First-principles data

SrPb2US6 (R3, #146) | r2SCAN+rVV10 | mean Bader basin volume (Sr) 19.1 Å³ | mean Bader basin volume (Pb) 25.7 Å³ | mean Bader basin volume (U) 17.6 Å³ | mean Bader basin volume (S) 31.5 Å³
NbS (P-6m2, #187), (10-11) slab | DFT-r2SCAN | surface energy 1.14 J/m²